Crystal  Space group  Case  Theory  Result
Rb₆PtSn  Amm2  -  r²SCAN  magnetic moment 0.06 μB/atom
CoFeCrO4  Imma  at 300 K  r2SCAN+U  κ_L ∥ a (within one 100 nm grain) 11 W/(m K); κ_L along b in a single 100 nm grain 15 W/(m K); intragrain lattice thermal conductivity along c for a grain size of 100 nm 11 W/(m K)
C15 yttrium dialuminide(111) surface  -  terminated by 3 Al over Y and, on the other side, terminated by Y over Al  r²SCAN  avg. surface energy γ_s 1.39 J/m^2; mean tensile surface stress averaged over in-plane directions 1.3 N/m
Ga₂Si₂O₇  P2₁/c  electrons as charge carriers  HSE06 + spin-orbit coupling  max. power factor/τ (T = 600 K) 7.3 ×10¹⁰ W/(m K² s); max. power factor/τ (T = 900 K) 13 ×10¹⁰ W/(m K² s)
Sr₅Sn₂Bi₂  Cmce  -  r2SCAN+rVV10  calculated band gap including spin-orbit coupling 0.00 eV
VSiTe  P4/nmm  -  r2SCAN + spin-orbit coupling  m_orb(V) for M ∥ [1 −1 0] -0.008 μ_B
B1 indium arsenide  -  neutral interstitial Ag, 32-site supercell, μ_In at the In-rich limit  MACE-MPA-0 (machine-learned potential)  ΔE_f 0.66 eV
V₂Rh₉Zn  P4/mmm  -  r²SCAN  Fermi-level density of states 0.74 per eV per atom
YCrF₆  C2/m  -  r2SCAN+U+rVV10  energy above the convex hull 117 meV per atom; ρ_calc 4.16 g/cc
Nb₅VMo₆  Immm  -  r²SCAN  L* (CIELAB colour) 80; a* coordinate in CIELAB color space -1; CIELAB b* -1; C*_ab 1
Ag₂CdGeTe₂Se₂  C2  -  HSE06 + spin-orbit coupling  S_undoped(600 K) -391 μV/K; S_undoped(900 K) -262 μV/K
TiTaW  P3m1  Hf atom occupying a Ta lattice site, sublattice concentration 1/9  r²SCAN  energy of substitution 0.51 eV